When tetragonal VCo2Ir (P4/mmm, #123) is calculated with r2SCAN meta-GGA, the energy above hull is 79 meV/atom, the cohesive energy is 5.54 eV/atom, the states at Fermi level is 0.64 per eV per atom, the unenhanced Sommerfeld coefficient is 6.04 mJ/(mol K²), the density is 12.45 g/cm³ and the formation energy with spin-orbit coupling is -0.225 eV/atom.

We ran r2SCAN meta-GGA on hexagonal CaIn3 (P63/mmc, #194) and found that its energy above hull is 46 meV/atom, its cohesive energy is 2.72 eV/atom, its states at Fermi level is 0.38 per eV per atom, its unenhanced Sommerfeld coefficient is 3.56 mJ/(mol K²) and its density is 6.16 g/cm³.